Calculated properties

Task: estimate the DFT-r2SCAN result for Al3PtZr2 (space group P63/mmc).
Answer: net magnetic moment μ 0.00 Bohr magnetons per atom

Task: estimate the DFT-r2SCAN result for the (010) surface of InBiTe (space group Pnma) (6.7 Å film).
Answer: surface energy per unit area 0.51 J/m²

Task: estimate the DFT-r2SCAN result for NiPt2 (space group I4/mmm).
Answer: net magnetization 0.47 T and spin polarization at E_F -50 %

Task: estimate the DFT-r2SCAN result for Au9Mg2 (space group C2/m).
Answer: G 32.7 GPa, modulus of elasticity in tension 90.7 GPa, Poisson's coefficient ν 0.39, mass per unit volume 15.8 g cm⁻³, bulk modulus B 135 GPa and universal anisotropy index (5G_V/G_R + K_V/K_R − 6) 0.58